| compound | space group | functional | result |
|---|---|---|---|
| B2 PtTi | Pm-3m | MEAM (force field) | unit cell volume 32.16 Å³; number of formula units Z 1 |
| iron tetraboride | Pnnm | PET-OMat-S (machine-learned potential) | unit cell volume 71.60 Å³; number of formula units Z 2; volume per atom 7.160 Å³ |
| Al3GaAs2Sb2 | P3m1 | r²SCAN | unit cell volume 208.6 Å³; number of formula units Z 1; volume per atom 26.07 Å³ |
| CsCl-type potassium iodide | - | r²SCAN | unit cell volume (2 atoms) 79.10 Å³ |